DFT results

Ca4Mg2Sb2S3 (P-3m1)
functional: r2SCAN+rVV10
volume of the conventional unit cell: 277.9 Å³
number of atoms in the cell: 11

Li2ScZrN3 (R3m)
functional: r2SCAN meta-GGA
cell volume V (hexagonal axes, Z = 3): 220.9 Å³

Hf2Pb2C (R-3m)
functional: HSE06 hybrid DFT
conventional cell volume (hexagonal axes, 15 atoms): 324.2 Å³

N2S4O4 (P1)
functional: r2SCAN+D4
volume of the unit cell (Z = 1): 164.5 Å³

Hf3TaC4 (Pmmm)
functional: PET-OMAD-S (machine-learned potential)
conventional cell volume (Z = 1): 94.80 Å³

ScZrIr2 (Cmmm)
functional: optB88-vdW
conventional cell volume: 139.7 Å³
number of atoms in the cell: 8

LaYSc (P4/nmm)
functional: r2SCAN meta-GGA
conventional cell volume (Z = 2): 194.1 Å³
volume per atom: 32.35 Å³

Ca2Pt9B4 (P-3m1)
functional: r2SCAN meta-GGA
cell volume: 233.7 Å³
number of atoms in the cell: 15
volume per atom: 15.58 Å³

TiIn2Sn (P2/m)
functional: r2SCAN meta-GGA
cell volume (80 atoms): 1802 Å³

Ca3BiPAs2 (P-6m2)
functional: DFT (PBEsol)
unit cell volume (Z = 1): 245.3 Å³

K2PtH4 (P4/mmm)
functional: r2SCAN meta-GGA
unit cell volume: 125.0 Å³
number of formula units Z: 1

NbRu3Al2 (P-3m1)
functional: DFT (PBEsol)
volume of the unit cell (6 atoms): 83.86 Å³
volume per atom: 13.98 Å³

SrCaAgF5 (Pnma)
functional: r2SCAN meta-GGA
volume of the conventional unit cell (Z = 4): 456.3 Å³

FeIr7 (Fm-3m)
functional: PET-OMat-S (machine-learned potential)
remark: not the ground state
volume of the unit cell (Z = 4): 452.9 Å³

NaAgF2 (Pmma)
functional: DFT (PBEsol)
unit cell volume: 109.6 Å³
number of formula units Z: 2
volume per atom: 13.70 Å³

Y2ZnTiO6 (R-3)
functional: r2SCAN meta-GGA
unit-cell volume (hexagonal axes): 347.1 Å³
number of formula units Z: 3
volume per atom: 11.57 Å³

ScPd4CuGa2 (P4/mmm)
functional: OFR2
unit cell volume (8 atoms): 116.5 Å³

Nb6Cd3Ag (Amm2)
functional: DFT (PBEsol)
unit cell volume: 364.6 Å³
number of formula units Z: 2

Zr2SnB (R-3m)
functional: r2SCAN meta-GGA
volume of the unit cell (hexagonal axes, 12 atoms): 233.2 Å³

KSrHfWO6 (F-43m)
functional: r2SCAN+rVV10
conventional cell volume: 518.4 Å³
number of formula units Z: 4
volume per atom: 12.96 Å³

Cr4Fe2PtNi3 (P4mm)
functional: DFT (PBEsol)
remark: doubtful
volume of the conventional unit cell: 113.3 Å³
number of atoms in the cell: 10
volume per atom: 11.33 Å³

HfTiN2 (P4/mmm)
functional: r2SCAN+rVV10
unit cell volume (4 atoms): 42.36 Å³

ClO2 (chlorine(IV) oxide) (Pbca)
functional: r2SCAN+D4
cell volume (Z = 8): 375.6 Å³
volume per atom: 15.65 Å³

GdBiTe3 (R3m)
functional: r2SCAN meta-GGA
cell volume (hexagonal axes): 542.4 Å³
number of atoms in the cell: 15
volume per atom: 36.16 Å³